Simulation summary

Compound & Symmetry & Theory & Remark & Result \\
\hline
thortveitite-type Mn₂P₂O₇ & - & PBE+D3 & D3 may have made this false & cell volume V 253.4 Å³; number of formula units Z 2 \\
ZrSb & Cmcm & DFT (r2SCAN) & - & cell volume V 570.7 Å³; number of atoms in the cell 24 \\
ZnSnO3 & Amm2 & hybrid DFT (HSE06) & - & cell volume V (10 atoms) 167.3 Å³ \\
Ti₂SSe₃ & P1̄ & rev-vdW-DF2 & - & cell volume V 264.9 Å³; number of formula units Z 2 \\
KNaCo2O4 & I-4 & r2SCAN+U & - & cell volume V 221.6 Å³; number of formula units Z 2 \\
VTlCs₂Se₄ & I4̄2m & DFT (r2SCAN) & - & cell volume V 576.4 Å³; number of atoms in the cell 16; volume per atom 36.02 Å³ \\
Sn₆SSeTe₄ & Cm & MACE-MPA-0 (machine-learned potential) & - & cell volume V 854.5 Å³; number of formula units Z 2 \\
Au & - & DFT (LDA) & - & cell volume V (4 atoms) 66.72 Å³; volume per atom 16.68 Å³ \\
PtRh₂LaB & P4/mmm & HISS & - & cell volume V 77.97 Å³; number of formula units Z 1; volume per atom 15.59 Å³ \\
Sn₂PdPt₃Y₂ & P3m1 & r2SCAN+SOC & - & cell volume V (8 atoms) 160.9 Å³ \\
AlTiMg₂ & F222 & DFT (r2SCAN) & - & cell volume V (Z = 4) 306.8 Å³ \\
LaNiGeN & P4/nmm & DFT (r2SCAN) & - & cell volume V 128.2 Å³; number of formula units Z 2; volume per atom 16.03 Å³ \\
Zn4Sn2SiGeN8 & P1 & DFT (r2SCAN) & - & cell volume V 193.8 Å³; number of atoms in the cell 16 \\
AuPdGd₂Se₅ & P2₁/c & r2SCAN+rVV10 & - & cell volume V 785.9 Å³; number of formula units Z 4 \\
Ti4PtLi & P4/mmm & BEEF-vdW & - & cell volume V 100.6 Å³; number of atoms in the cell 6; volume per atom 16.77 Å³ \\
Hg₃Ti₅B₄CN & P3m1 & DFT (r2SCAN) & - & cell volume V (Z = 1) 170.8 Å³ \\